Computed values

Ti3B [Pnma] by r2SCAN => conventional cell volume (Z = 4) 225.0 Å³, volume per atom 14.06 Å³
Li2AgPSe4 [I-42m] by PBEsol+D3(BJ) => conventional cell volume (Z = 2) 346.1 Å³
PrKTe2 [R-3m] by PET-OMat-S (machine-learned potential) => conventional cell volume (hexagonal axes, 12 atoms) 465.3 Å³
Ni5Ge4Si [P2_1/c] by r2SCAN => conventional cell volume 520.4 Å³, number of atoms in the cell 40
Al2Ir2Fe2MnTi [Fmm2] by PBEsol => conventional cell volume 810.0 Å³, number of atoms in the cell 64, volume per atom 12.66 Å³
Pb2NbTaO6 [P4/mmm] by PBEsol => conventional cell volume 131.9 Å³, number of atoms in the cell 10, volume per atom 13.19 Å³
CoNi4Ru2Si4 [P3m1] by PBEsol => conventional cell volume 130.5 Å³, number of atoms in the cell 11
W2TiCN2 [P3m1] by r²SCAN+rVV10 => conventional cell volume (6 atoms) 60.64 Å³
GaInAs2 [R-3m] by PBEsol => conventional cell volume (hexagonal axes) 246.7 Å³, number of formula units Z 3
lead(IV) fluoride [I4/mmm] by PET-MAD-S 1.6+D3(BJ) (machine-learned potential) => conventional cell volume (10 atoms) 146.9 Å³
WC-type zirconium monotelluride by r2SCAN => conventional cell volume (2 atoms) 48.52 Å³, volume per atom 24.26 Å³
PbCsCl2Br [P4/mbm] by r2SCAN => conventional cell volume (Z = 2) 369.1 Å³, volume per atom 36.91 Å³
AgPdMg2 [Fm-3m] by PBE => conventional cell volume (Z = 4) 277.0 Å³
Cu3Fr3Sb2 [R-3m] by N12 => conventional cell volume (hexagonal axes) 855.9 Å³, number of atoms in the cell 24
Nowotny–Juza lithium zinc nitride by r²SCANh => conventional cell volume (12 atoms) 114.2 Å³
Zn4RbAs3 [P4/mmm] by r²SCAN+rVV10 => conventional cell volume 175.2 Å³, number of formula units Z 1